First-principles data

formula	space group	functional	result
Pb4SSeTe2	No. 74	GFN1-xTB (tight binding)	unit-cell volume 868.1 Å³; number of formula units Z 4
TlPb2InSe4	C2/m	DFT-r2SCAN	conventional cell volume (Z = 2) 462.9 Å³
Hf4Nb4InSn	No. 65	DFT-HSE06	unit cell volume 405.1 Å³; number of formula units Z 2; volume per atom 20.26 Å³
In4SbAs3Sn4S4	No. 160	DFT-PBEsol	unit cell volume (hexagonal axes, 48 atoms) 1300 Å³
BaZn2Cl6	No. 162	r²SCAN+rVV10	unit cell volume 233.8 Å³; number of atoms in the cell 9
Ag2Cu7	No. 71	HSEsol	unit cell volume (Z = 2) 229.8 Å³; volume per atom 12.77 Å³
Ba4Cl5F3	No. 215	PET-OMAD-S (machine-learned potential)	unit cell volume (12 atoms) 333.3 Å³
Ni2Cu2Al3	I4mm	DFT-PBEsol	unit cell volume (Z = 2) 168.4 Å³
KHg2	No. 141	DFT-r2SCAN	unit-cell volume (Z = 4) 412.7 Å³
HfZrI6	P31m	DFT-HSE06	unit-cell volume 369.1 Å³; number of formula units Z 1
NaCl-type lanthanum monosulfide	-	PBEsol+D3(BJ)	cell volume V (Z = 4) 189.0 Å³; volume per atom 23.62 Å³
La2TeS	R3m	DFT-PBEsol	cell volume V (hexagonal axes, 12 atoms) 341.7 Å³
Ba3LaY8O16	No. 31	DFT-r2SCAN	volume of the conventional unit cell (56 atoms) 858.5 Å³
Ir3Pt2Al5	No. 123	MACE-MPA-0 (machine-learned potential)	unit cell volume 140.8 Å³; number of atoms in the cell 10
B2 NbRu	-	RPBE	cell volume V (Z = 1) 32.30 Å³
GaAl5P5As	No. 8	optB88-vdW	cell volume V 511.4 Å³; number of formula units Z 2
Ti2PN	No. 194	DFT-r2SCAN	unit cell volume (8 atoms) 97.04 Å³
PbGe2SiO8	No. 3	SevenNet-l3i5 (machine-learned potential)	unit cell volume (Z = 1) 122.7 Å³
Y2Os5B2	R-3m	DFT-PBE	unit cell volume (hexagonal axes) 816.5 Å³; number of formula units Z 6
SbIn3S4Te2	No. 8	DFT-r2SCAN	unit cell volume 656.2 Å³; number of atoms in the cell 20
LiTiRhGe	No. 216	MS1	cell volume V (16 atoms) 216.5 Å³
Li2ReI6	No. 162	DFT-r2SCAN	conventional cell volume 289.8 Å³; number of formula units Z 1; volume per atom 32.20 Å³
ordered HfGe0.5Si0.5S	No. 115	DFT-PBEsol	cell volume 98.88 Å³; number of atoms in the cell 6; volume per atom 16.48 Å³
FrKF2	No. 166	DFT-r2SCAN	volume of the unit cell (hexagonal axes) 285.1 Å³; number of atoms in the cell 12
Ba3Ge7S17	No. 1	HSEsol	volume of the unit cell 643.7 Å³; number of atoms in the cell 27; volume per atom 23.84 Å³
NiCu2Zn5	I4/mmm	r²SCAN+rVV10	cell volume V 197.4 Å³; number of formula units Z 2; volume per atom 12.34 Å³
indium monotelluride	No. 194	PET-OMAD-S+D3(BJ) (machine-learned potential)	volume of the conventional unit cell 263.2 Å³; number of formula units Z 4
CoRh3Ni4Cu6	No. 6	PET-OMat-S (machine-learned potential)	cell volume V (Z = 1) 169.4 Å³
rock-salt AgCl	Fm-3m	DFT-PBEsol	unit-cell volume (Z = 4) 161.7 Å³; volume per atom 20.21 Å³
AlSnO2	No. 1	r²SCAN+rVV10	cell volume V 873.6 Å³; number of formula units Z 16
PdTiMoS6	No. 8	r²SCAN+rVV10	cell volume V (18 atoms) 330.8 Å³
ordered TiVGe0.5Si0.5	No. 99	DFT-r2SCAN	volume of the unit cell (6 atoms) 87.90 Å³